DFT results

Compound, Space group, System, Functional, Remark, Result
barium tungsten oxide (BaW2O7), #14, -, r2SCAN+rVV10, -, computed bandgap 3.46 eV
Ba2LaMoO6, C2/m, -, HSE06, -, computed bandgap 1.40 eV
Pt3AgIn2 intermetallic, #123, -, HSE06, -, computed bandgap 0.00 eV
BaAlF5, P212121, -, r2SCAN, -, "number of electrons in occupied 5p states per Ba atom 5.9; barium 5p band centre (filled states only, valence band top at zero) -8.25 eV; number of electrons in occupied 3p states per Al atom 0.5; aluminum 3p band centre (filled states only, valence band top at zero) -3.14 eV; number of electrons in occupied 2p states per F atom 5.7; fluorine 2p band centre (filled states only, valence band top at zero) -1.55 eV"
NiMnSb(111) (F-43m) on an InN(0001)A (P6_3mc) substrate, -, -, r2SCAN+rVV10, this method failed a lab check: work of separation, work per unit area to separate the interface into two free surfaces 2.88 J/m²
Zn6Te5S, #8, -, TASK, -, effective mass of electrons 0.22 m₀
barium calcium cadmium antimonide (BaCaCdSb2), #36, temp. 600 K, r2SCAN+rVV10, -, a-axis phonon thermal conductivity κph 1.1 W/(m·K); lattice contribution to the b-axis thermal conductivity 0.78 W/(m·K); c-axis lattice thermal conductivity 0.68 W/(m·K)
cesium potassium nickel fluoride (Cs2KNiF6), #139, -, r2SCAN+U, elastically unstable, 11 component of the elastic stiffness tensor in Voigt notation 68.3 GPa; 12 component of the elastic stiffness tensor in Voigt notation 32.9 GPa; 13 component of the elastic stiffness tensor in Voigt notation 21.8 GPa; 33 component of the elastic stiffness tensor in Voigt notation 77.1 GPa; 44 component of the elastic stiffness tensor in Voigt notation 16.4 GPa; 66 component of the elastic stiffness tensor in Voigt notation -38.1 GPa
barium strontium europium chloride (BaSr2Eu2Cl10), #139, Mössbauer signal from 151Eu nuclei, r2SCAN+rVV10, -, chemical isomer shift of europium with respect to EuF3 -14.9 mm/s; Eu quadrupole interaction eQV_zz 1.11 mm/s; principal EFG component Vzz at the Eu site 0.88 ×10²¹ V/m²; EFG asymmetry parameter η at the Eu site 0.00
sodium aluminum bromide (NaAl2Br8), #12, -, HSE06, -, computed single-spin-channel band gap 5.43 eV
TlAgTe(001) (Pnma)/HfS2(0001) (P-3m1) heterointerface, -, -, r2SCAN+rVV10 with HSE06 band edges, -, barrier height for holes going from the film to the substrate 1.42 eV; barrier height for electrons going from the substrate to the film 0.45 eV
copper zinc lead selenide (Cu2ZnPbSe4), #82, under 2 GPa pressure, r2SCAN, -, lowest Γ-point phonon frequency excluding acoustic modes (imaginary reported as negative) 55.20 cm⁻¹
francium chromium selenide (Fr2Cr3Se6), #12, -, r2SCAN+rVV10, -, average Bader volume of Fr 38.9 Å³; average Bader volume of Cr 10.8 Å³; average Bader volume of Se 30.7 Å³
magnesium iron phosphide (MgFe6P4), #187, -, r2SCAN, -, "volume dependence of the magnetic moment, ∂ln m/∂ln V 2.52; bulk modulus 119 GPa"
ordered PbSe0.25S0.5Te0.25, #12, -, PBEsol, -, VRH shear modulus G 29.60 GPa; Hill Young's modulus EH 74.99 GPa; maximum zone-centre vibrational frequency of the computational cell 186.7 cm⁻¹; Pb4S3Te–Pb4Se3Te mixing energy (C2/m endmembers as reference) -2.030 meV atom⁻¹; ν (Hill average) 0.267; longitudinal sound velocity vl (polycrystalline) 3.389 km/s
SrLaON, #123, -, r2SCAN shifted to the HSE06 gap, -, computed absorption onset relative to the band gap 0.27 eV; direct absorption edge (α = 10 μm⁻¹) 2.11 eV; direct-transition absorption coefficient α(589 nm) 10 per μm; ideal solar conversion efficiency of a 0.5 micron thick PV cell without phonon-assisted absorption 24.7 %